With r2SCAN+rVV10, we obtain for MgAl2Si2O8 in P-1 a cell volume V of 614.1 Å³ and a number of formula units Z of 4.
Calculations on CSi7 in P3m1 with DFT (PBEsol) yield a cell volume V of 140.5 Å³, a number of formula units Z of 1 and a volume per atom of 17.56 Å³.
Calculations on Mn5AgAs2 in Amm2 with r2SCAN+rVV10 yield a cell volume V (32 atoms) of 503.0 Å³.
With HSE06 hybrid DFT, we obtain for SnSi2Ge3N8 in Pm a cell volume V of 171.8 Å³ and a number of atoms in the cell of 14.
Calculations on LiOH·H2O in C2/m with optB86b-vdW yield a cell volume V of 181.9 Å³ and a number of formula units Z of 4.
With DFT (PBE), we obtain for CuPt2O3 in I4/mmm a cell volume V (Z = 2) of 140.1 Å³.
Calculations on HgSn2I4 in R-3m with r2SCAN+rVV10 yield a cell volume V (hexagonal axes) of 849.0 Å³, a number of atoms in the cell of 21 and a volume per atom of 40.43 Å³.
With r2SCAN meta-GGA, we obtain for YCu2Si2 in I4/mmm a cell volume V (10 atoms) of 155.9 Å³.
With r2SCAN meta-GGA, we obtain for Ir9Si in P4/m a cell volume V of 140.3 Å³ and a number of formula units Z of 1.
With PET-MAD-S 1.6+D3(BJ) (machine-learned potential), we obtain for CaCdOS in P6_3mc a cell volume V (8 atoms) of 153.3 Å³.
With r2SCAN meta-GGA, we obtain for zincblende gallium antimonide a cell volume V of 230.9 Å³ and a number of atoms in the cell of 8.
With DFT (PBEsol), we obtain for ε-nickel nitride a cell volume V of 75.88 Å³, a number of formula units Z of 2 and a volume per atom of 9.484 Å³.
With optB86b-vdW, we obtain for KDyO2 in R-3m a cell volume V (hexagonal axes, 12 atoms) of 191.2 Å³.
Calculations on W2RuN in P-6m2 with r2SCAN+rVV10 yield a cell volume V of 49.71 Å³ and a number of formula units Z of 1.
With PET-MAD-S 1.6 (machine-learned potential), we obtain for ordered In0.5Ga0.5As in P3m1 a cell volume V of 102.6 Å³ and a number of atoms in the cell of 4.
With DFT (PBEsol), we obtain for Zr3Au in P4/mmm a cell volume V (Z = 1) of 83.18 Å³.
Calculations on Na3Ag2AuF6 in C2/m with PET-MAD-S 1.6 (machine-learned potential) yield a cell volume V (24 atoms) of 360.7 Å³ and a volume per atom of 15.03 Å³.
With PET-MAD (a learned potential that was trained on r2SCAN), at its own relaxed structure and not DFT's, we obtain for LaAl in Cmcm a cell volume V (16 atoms) of 423.4 Å³.
With DFT (PBEsol), we obtain for SrMg3Pd2 in P6/mmm a cell volume V of 128.8 Å³, a number of atoms in the cell of 6 and a volume per atom of 21.47 Å³.
With PET-OMat-S (machine-learned potential), we obtain for MoNi2Cu in P4/mmm a cell volume V (Z = 1) of 48.91 Å³.
With r2SCAN+rVV10, we obtain for AlPSe2S2 in C2 a cell volume V of 315.8 Å³ and a number of atoms in the cell of 12.
With DFT (PBE), we obtain for K2NiF4-type Sr2ZrO4 a cell volume V (14 atoms) of 220.5 Å³.
Calculations on Co3CuAl4 in Pmmm with r2SCAN meta-GGA yield a cell volume V of 94.61 Å³, a number of formula units Z of 1 and a volume per atom of 11.83 Å³.
Calculations on Lu2WO3F6 in P3c1 with r2SCAN meta-GGA yield a cell volume V (24 atoms) of 411.4 Å³ and a volume per atom of 17.14 Å³.